Calculated properties

Calculations on Ca2AlTiO5 (Cc) with r²SCAN+U yield a bulk/shear modulus ratio of 2.17, a P-wave velocity V_P of 7.81 km s⁻¹, a v_t of 4.17 km s⁻¹, a mean sound speed of 4.66 km s⁻¹, a Debye characteristic temperature of 600 K and a minimum lattice thermal conductivity of 1.7 W/(m K). Calculations on cubic CuNiSb (F-43m, No. 216) with r2SCAN meta-GGA yield a bulk modulus B_0 of 126 GPa.